According to PET-MAD-S 1.6+D3(BJ) (machine-learned potential), BaCaTi2O6 [P4/mmm] has a unit cell volume of 119.4 Å³ and a number of formula units Z of 1.
According to SCAN, rock-salt strontium oxide [Fm-3m] has a unit cell volume (8 atoms) of 137.5 Å³.
At the r2SCAN+U level, Sr16Co2Fe6Mo8O45 [P1] shows a unit cell volume (Z = 1) of 1011 Å³.
According to r2SCAN, Mo23Rh4Al3 [P4/nmm] has a cell volume of 911.4 Å³, a number of formula units Z of 2 and a volume per atom of 15.19 Å³.
At the r2SCAN level, sodium thiosulfate [Pnma] shows a unit cell volume of 461.7 Å³ and a number of formula units Z of 4.
According to SevenNet-0 (machine-learned potential), Fe2PtNi9 [Cmmm] has a volume of the unit cell (Z = 2) of 272.1 Å³ and a volume per atom of 11.34 Å³.
At the revTPSS level, MoRu3 [P-6m2] shows a cell volume of 55.52 Å³ and a number of formula units Z of 1.
According to r2SCAN, Mn2ZrSn [Fm-3m] has a volume of the conventional unit cell of 282.9 Å³, a number of formula units Z of 4 and a volume per atom of 17.68 Å³.
According to r2SCAN, HfV2C2N [P3m1] has a unit cell volume of 59.86 Å³ and a number of atoms in the cell of 6.
According to r2SCAN, LiNd4Se5 [I4/m] has a unit-cell volume (20 atoms) of 518.2 Å³.
At the PET-OMAD-S (machine-learned potential) level, Cu2CaCl4 [P-42m] shows a cell volume (7 atoms) of 167.9 Å³.
According to LDA, PbGe2Se2Te [P3m1] has a cell volume (6 atoms) of 147.0 Å³.
According to EAM (force field), D023 zirconium trialuminide [I4/mmm] has a unit-cell volume (16 atoms) of 295.5 Å³.
According to r2SCAN, K3TaCl2F6 [P-3m1] has a unit cell volume (12 atoms) of 240.6 Å³.
According to HSE06, purple plague (AuAl2) [Fm-3m] has a cell volume (12 atoms) of 217.9 Å³.
According to PBEsol+D4+SOC, GaB2NSb2 [P3m1] has a conventional cell volume of 94.32 Å³, a number of atoms in the cell of 6 and a volume per atom of 15.72 Å³.
According to r2SCAN, Hg2InSe3I [P2_1] has a conventional cell volume of 443.7 Å³ and a number of formula units Z of 2.
At the HSE06+D3 level, carbon diselenide [R-3c] shows a unit cell volume (hexagonal axes, 72 atoms) of 2466 Å³.
According to HSE06+D3, InAlCl6 [C2] has a unit cell volume of 407.1 Å³ and a number of formula units Z of 2.
At the r2SCAN level, Fe3GaSn2 [P6/mmm] shows a volume of the conventional unit cell (Z = 1) of 102.9 Å³ and a volume per atom of 17.15 Å³.
According to MACE-MPA-0 (machine-learned potential), Zr2TiNi4Ge4 [Immm] has a cell volume of 327.3 Å³, a number of atoms in the cell of 22 and a volume per atom of 14.88 Å³.
At the PBE level, SnSi6C7 [R3m] shows a unit cell volume (hexagonal axes, 42 atoms) of 474.1 Å³.
According to PBEsol, SrSnS3 [Pm-3m] has a unit cell volume of 123.3 Å³, a number of atoms in the cell of 5 and a volume per atom of 24.66 Å³.
At the HSE06 level, W3Mo [P4/nmm] shows a conventional cell volume of 125.8 Å³, a number of atoms in the cell of 8 and a volume per atom of 15.72 Å³.
At the r2SCAN level, Cd3STe2 [I-4m2] shows a unit cell volume (Z = 2) of 380.5 Å³ and a volume per atom of 31.71 Å³.
According to r2SCAN, LaPd6Sb3 [P1] has a volume of the unit cell (Z = 1) of 197.7 Å³ and a volume per atom of 19.77 Å³.
At the r2SCAN level, Cd(HF)(AsF6)2 [P2_1/c] shows a conventional cell volume of 901.7 Å³ and a number of formula units Z of 4.
At the HSE06 level, AgBSe2 [I-42d] shows a cell volume V (16 atoms) of 305.1 Å³.
According to MACE-MPA-0 (machine-learned potential), Ru2NiSi2 [I4mm] has a volume of the conventional unit cell (Z = 2) of 122.3 Å³ and a volume per atom of 12.23 Å³.
At the rev-vdW-DF2 level, Mo2ReS4Se2 [Cm] shows a unit cell volume (Z = 2) of 334.4 Å³.
According to PBEsol, rock-salt barium oxide [Fm-3m] has a cell volume (8 atoms) of 165.4 Å³.
According to r2SCANh, Mg18Zn8TiO27 [R-3m] has a unit cell volume (hexagonal axes) of 1524 Å³ and a number of formula units Z of 3.